Computed values

BaGe4O9 (space group P321), Fe on Ge's site, site 1a at 0 0 0 | r²SCAN with HSE06 band edges (remark: further charges may be stable) | zero phonon line (electron capture at charge +1): 3.29 eV | relaxation energy (electron capture at charge +1): 0.71 eV | mean phonon energy (electron capture at charge +1): 80 meV | lower bound on the Huang Rhys factor (electron capture at charge +1): 8.9 | emission peak if radiative (electron capture at charge +1): 2.58 eV
AsCdPSi (space group Cc, monoclinic), Si-site Nb (Nb_Si) | r²SCAN with HSE06 band edges | zero phonon line (electron capture at charge +1): 1.23 eV | relaxation energy (electron capture at charge +1): 0.09 eV | emission peak if radiative (electron capture at charge +1): 1.14 eV | emission width at 300 K (electron capture at charge +1): 0.16 eV
lutetium titanium oxide Lu2Ti4O11 (space group C2/c, monoclinic), O-site N (N_O), 4e (0, 0.68, 0.25) | r²SCAN with HSE06 band edges (remark: further charges may be stable) | zero phonon line (electron capture at charge 0): 3.11 eV | relaxation energy (electron capture at charge 0): 1.19 eV | mean phonon energy (electron capture at charge 0): 59 meV | lower bound on the Huang Rhys factor (electron capture at charge 0): 20.1 | classical barrier to nonradiative capture (electron capture at charge 0): 0.78 eV | emission peak if radiative (electron capture at charge 0): 1.92 eV
Ba(AsF6)F (space group P-1), O on F's site, site 2i at 0.13 0.18 0.58 | r²SCAN with HSE06 band edges | zero phonon line (electron capture at charge 0): 3.73 eV | relaxation energy (electron capture at charge 0): 2.21 eV | mean phonon energy (electron capture at charge 0): 52 meV | lower bound on the Huang Rhys factor (electron capture at charge 0): 42.6 | classical barrier to nonradiative capture (electron capture at charge 0): 0.26 eV | emission peak if radiative (electron capture at charge 0): 1.52 eV
CdCu2Se3SnTe (space group Cm, monoclinic), Sn-site Sb (Sb_Sn) | r²SCAN+rVV10 with HSE06 band edges | zero phonon line (hole capture at charge 0): 0.43 eV | relaxation energy (hole capture at charge 0): 0.15 eV | mean phonon energy (hole capture at charge 0): 16 meV | lower bound on the Huang Rhys factor (hole capture at charge 0): 9.0 | classical barrier to nonradiative capture (hole capture at charge 0): 0.14 eV | emission peak if radiative (hole capture at charge 0): 0.29 eV
Hf2N2S (space group Immm), P on S's site | r²SCAN with HSE06 band edges | zero phonon line (electron capture at charge 0): 2.41 eV | relaxation energy (electron capture at charge 0): 0.47 eV | mean phonon energy (electron capture at charge 0): 39 meV | lower bound on the Huang Rhys factor (electron capture at charge 0): 12.0 | classical barrier to nonradiative capture (electron capture at charge 0): 2.01 eV | emission peak if radiative (electron capture at charge 0): 1.94 eV
barium titanium antimonide Ba4TiSb4 (space group P42/nmc, tetragonal), vacant Ti site (Va_Ti) | r²SCAN+rVV10 with HSE06 band edges (remark: further charges may be stable) | zero phonon line (hole capture at charge -2): 0.56 eV | relaxation energy (hole capture at charge -2): 0.29 eV | mean phonon energy (hole capture at charge -2): 7 meV | lower bound on the Huang Rhys factor (hole capture at charge -2): 39.3 | classical barrier to nonradiative capture (hole capture at charge -2): 0.06 eV
OPYZn (space group R-3m, rhombohedral), Zn-site vanadium | r²SCAN with HSE06 band edges | zero phonon line (electron capture at charge +1): 1.24 eV | relaxation energy (electron capture at charge +1): 0.28 eV | mean phonon energy (electron capture at charge +1): 37 meV | emission peak if radiative (electron capture at charge +1): 0.96 eV
Cd2SnSiAs4 (space group I-4), As vacancy | r²SCAN+rVV10 with HSE06 band edges | zero phonon line (hole capture at charge 0): 0.54 eV | relaxation energy (hole capture at charge 0): 0.20 eV | mean phonon energy (hole capture at charge 0): 20 meV | lower bound on the Huang Rhys factor (hole capture at charge 0): 10.3 | classical barrier to nonradiative capture (hole capture at charge 0): 0.14 eV | emission peak if radiative (hole capture at charge 0): 0.33 eV
AsInS3 (space group Cmc21, orthorhombic), In-site Sn (Sn_In) | r²SCAN+rVV10 with HSE06 band edges | zero phonon line (electron capture at charge 0): 0.76 eV | relaxation energy (electron capture at charge 0): 0.63 eV | mean phonon energy (electron capture at charge 0): 22 meV | lower bound on the Huang Rhys factor (electron capture at charge 0): 29.4 | classical barrier to nonradiative capture (electron capture at charge 0): 0.01 eV
tin oxide Sn3O4 (space group P42/mbc, tetragonal), O-site Cl (Cl_O), 8g site at (0.33, 0.83, 0.25) | r²SCAN with HSE06 band edges | zero phonon line (hole capture at charge -1): 1.56 eV | classical barrier to nonradiative capture (hole capture at charge -1): 0.03 eV
rhombohedral perovskite AlLaO3, vacant Al site (Va_Al) | r²SCAN with HSE06 band edges (remark: further charges may be stable) | zero phonon line (electron capture at charge +1): 4.09 eV | relaxation energy (electron capture at charge +1): 3.44 eV
2H-BaNiO3 (space group P63/mmc, hexagonal), vacant O site (Va_O) | r²SCAN with HSE06 band edges | zero phonon line (hole capture at charge 0): 1.80 eV | relaxation energy (hole capture at charge 0): 0.60 eV | mean phonon energy (hole capture at charge 0): 52 meV | lower bound on the Huang Rhys factor (hole capture at charge 0): 11.6 | classical barrier to nonradiative capture (hole capture at charge 0): 0.60 eV | emission peak if radiative (hole capture at charge 0): 1.20 eV
rutile O2Sn (space group P42/mnm, tetragonal), Sn-site Ni (Ni_Sn) | r²SCAN with HSE06 band edges | zero phonon line (hole capture at charge -1): 1.98 eV | relaxation energy (hole capture at charge -1): 0.66 eV | mean phonon energy (hole capture at charge -1): 64 meV | lower bound on the Huang Rhys factor (hole capture at charge -1): 10.3 | classical barrier to nonradiative capture (hole capture at charge -1): 0.67 eV | emission peak if radiative (hole capture at charge -1): 1.33 eV
Sc2WO6 (space group P42/mnm), interstitial Sc | r²SCAN with HSE06 band edges (remark: further charges may be stable) | zero phonon line (hole capture at charge +2): 2.95 eV | relaxation energy (hole capture at charge +2): 0.95 eV | mean phonon energy (hole capture at charge +2): 80 meV | lower bound on the Huang Rhys factor (hole capture at charge +2): 11.9 | classical barrier to nonradiative capture (hole capture at charge +2): 1.06 eV | emission peak if radiative (hole capture at charge +2): 2.01 eV
β-GeS2 (space group P21/c, monoclinic), H in an interstitial position (H_i) | r²SCAN+rVV10 with HSE06 band edges | zero phonon line (hole capture at charge -1): 1.99 eV | relaxation energy (hole capture at charge -1): 0.72 eV | emission peak if radiative (hole capture at charge -1): 1.27 eV | emission width at 300 K (hole capture at charge -1): 0.48 eV
ordered ZnSn0.5Si0.5P2 (space group I-4, tetragonal), P-site O (O_P) | r²SCAN with HSE06 band edges (remark: further charges may be stable) | zero phonon line (hole capture at charge -1): 1.09 eV | relaxation energy (hole capture at charge -1): 0.45 eV | mean phonon energy (hole capture at charge -1): 23 meV | lower bound on the Huang Rhys factor (hole capture at charge -1): 19.8 | classical barrier to nonradiative capture (hole capture at charge -1): 0.22 eV | emission peak if radiative (hole capture at charge -1): 0.64 eV
magnesium zinc selenide MgZn2Se3 (space group Cc, monoclinic), Zn on the Se site (Zn_Se), Wyckoff position 4a (0.37, 0.24, 0.63) | r²SCAN with HSE06 band edges (remark: further charges may be stable) | zero phonon line (hole capture at charge +1): 1.47 eV | relaxation energy (hole capture at charge +1): 0.65 eV | mean phonon energy (hole capture at charge +1): 18 meV | lower bound on the Huang Rhys factor (hole capture at charge +1): 36.0 | classical barrier to nonradiative capture (hole capture at charge +1): 0.26 eV | emission peak if radiative (hole capture at charge +1): 0.82 eV
cesium potassium zirconium sulfide CsKZrS3 (space group C2/c, monoclinic), K-site Ba (Ba_K) | r²SCAN+rVV10 with HSE06 band edges (remark: further charges may be stable) | zero phonon line (hole capture at charge 0): 2.30 eV | relaxation energy (hole capture at charge 0): 0.51 eV | mean phonon energy (hole capture at charge 0): 31 meV | lower bound on the Huang Rhys factor (hole capture at charge 0): 16.7 | classical barrier to nonradiative capture (hole capture at charge 0): 1.55 eV | emission peak if radiative (hole capture at charge 0): 1.78 eV
barium strontium gold oxide BaSr4Au2O8 (space group I4/mmm, tetragonal), H in an interstitial position (H_i) | r²SCAN with HSE06 band edges | zero phonon line (hole capture at charge 0): 2.10 eV | relaxation energy (hole capture at charge 0): 1.03 eV | mean phonon energy (hole capture at charge 0): 61 meV | lower bound on the Huang Rhys factor (hole capture at charge 0): 17.0 | classical barrier to nonradiative capture (hole capture at charge 0): 0.28 eV | emission peak if radiative (hole capture at charge 0): 1.07 eV
B13C2Li (space group Imma, orthorhombic), vacant B site (Va_B), 4e (0, 0.25, 0.86) | r²SCAN with HSE06 band edges (remark: further charges may be stable) | zero phonon line (electron capture at charge 0): 2.36 eV | relaxation energy (electron capture at charge 0): 0.59 eV | mean phonon energy (electron capture at charge 0): 54 meV | lower bound on the Huang Rhys factor (electron capture at charge 0): 10.9 | classical barrier to nonradiative capture (electron capture at charge 0): 1.32 eV | emission peak if radiative (electron capture at charge 0): 1.77 eV
Ga8SbAs7 (space group F-43m), O on As's site, site 24g at 0.0 0.25 0.25 | r²SCAN with HSE06 band edges | zero phonon line (hole capture at charge 0): 0.51 eV | relaxation energy (hole capture at charge 0): 0.12 eV | mean phonon energy (hole capture at charge 0): 25 meV | lower bound on the Huang Rhys factor (hole capture at charge 0): 4.9 | classical barrier to nonradiative capture (hole capture at charge 0): 0.32 eV | emission peak if radiative (hole capture at charge 0): 0.39 eV
ordered Ga0.5Al0.5P (space group R3m, rhombohedral), P on the Al site (P_Al) | r²SCAN with HSE06 band edges | zero phonon line (hole capture at charge +1): 1.17 eV | relaxation energy (hole capture at charge +1): 0.31 eV | mean phonon energy (hole capture at charge +1): 37 meV | lower bound on the Huang Rhys factor (hole capture at charge +1): 8.4 | classical barrier to nonradiative capture (hole capture at charge +1): 0.61 eV | emission peak if radiative (hole capture at charge +1): 0.87 eV
cubic Br3CsGe, vacant Br site (Va_Br) | r²SCAN+rVV10 with HSE06 band edges (remark: By its imaginary polar vibration the perfect crystal would distort at 0 K, and these numbers are for the undistorted form) | zero phonon line (electron capture at charge 0): 0.60 eV | relaxation energy (electron capture at charge 0): 0.91 eV | mean phonon energy (electron capture at charge 0): 5 meV | lower bound on the Huang Rhys factor (electron capture at charge 0): 191.5 | classical barrier to nonradiative capture (electron capture at charge 0): 0.03 eV
ordered W0.5Mo0.5Se2 (space group Cmm2, orthorhombic), vacant Mo site (Va_Mo) | r²SCAN+rVV10 with HSE06 band edges (remark: further charges may be stable) | zero phonon line (hole capture at charge -2): 0.94 eV | relaxation energy (hole capture at charge -2): 0.05 eV | emission peak if radiative (hole capture at charge -2): 0.88 eV | emission width at 300 K (hole capture at charge -2): 0.12 eV
AgInO8S2 (space group C2/m, monoclinic), O interstitial (O_i) | r²SCAN with HSE06 band edges (remark: further charges may be stable) | zero phonon line (electron capture at charge 0): 2.67 eV | relaxation energy (electron capture at charge 0): 1.07 eV | mean phonon energy (electron capture at charge 0): 69 meV | classical barrier to nonradiative capture (electron capture at charge 0): 0.61 eV | emission peak if radiative (electron capture at charge 0): 1.61 eV | emission width at 300 K (electron capture at charge 0): 0.69 eV
B2S6Sr3 (space group C2/c, monoclinic), vacant Sr site (Va_Sr), 4e (0, 0.02, 0.25) | r²SCAN with HSE06 band edges | zero phonon line (electron capture at charge -1): 2.09 eV | relaxation energy (electron capture at charge -1): 0.75 eV | mean phonon energy (electron capture at charge -1): 41 meV | lower bound on the Huang Rhys factor (electron capture at charge -1): 18.5 | classical barrier to nonradiative capture (electron capture at charge -1): 0.59 eV | emission peak if radiative (electron capture at charge -1): 1.34 eV
diamond-cubic Ge (space group Fd-3m, cubic), Ge interstitial (Ge_i) | r²SCAN with HSE06 band edges | zero phonon line (hole capture at charge +1): 0.53 eV | relaxation energy (hole capture at charge +1): 0.09 eV | emission peak if radiative (hole capture at charge +1): 0.44 eV | emission width at 300 K (hole capture at charge +1): 0.16 eV
Cd4OS3 (space group Pmn21, orthorhombic), vacant O site (Va_O) | r²SCAN with HSE06 band edges (remark: further charges may be stable) | zero phonon line (hole capture at charge +1): 1.31 eV | relaxation energy (hole capture at charge +1): 1.17 eV | mean phonon energy (hole capture at charge +1): 10 meV | lower bound on the Huang Rhys factor (hole capture at charge +1): 113.2 | classical barrier to nonradiative capture (hole capture at charge +1): 0.00 eV
AlGeO3 (space group P-31m), O vacancy | r²SCAN with HSE06 band edges | zero phonon line (electron capture at charge +1): 3.31 eV | relaxation energy (electron capture at charge +1): 1.29 eV | mean phonon energy (electron capture at charge +1): 58 meV | lower bound on the Huang Rhys factor (electron capture at charge +1): 22.0 | classical barrier to nonradiative capture (electron capture at charge +1): 0.80 eV | emission peak if radiative (electron capture at charge +1): 2.02 eV
ordered MgTe0.5S0.5 (space group P3m1, trigonal), vacant Te site (Va_Te) | r²SCAN+rVV10 with HSE06 band edges (remark: further charges may be stable) | zero phonon line (electron capture at charge +1): 1.41 eV | relaxation energy (electron capture at charge +1): 0.81 eV | mean phonon energy (electron capture at charge +1): 27 meV | lower bound on the Huang Rhys factor (electron capture at charge +1): 29.9 | classical barrier to nonradiative capture (electron capture at charge +1): 0.11 eV | emission peak if radiative (electron capture at charge +1): 0.60 eV
GeI6K2O18 (space group R-3, rhombohedral), Ge-site As (As_Ge) | r²SCAN with HSE06 band edges | zero phonon line (hole capture at charge -1): 2.61 eV | relaxation energy (hole capture at charge -1): 1.04 eV | mean phonon energy (hole capture at charge -1): 65 meV | lower bound on the Huang Rhys factor (hole capture at charge -1): 15.9 | classical barrier to nonradiative capture (hole capture at charge -1): 0.59 eV | emission peak if radiative (hole capture at charge -1): 1.57 eV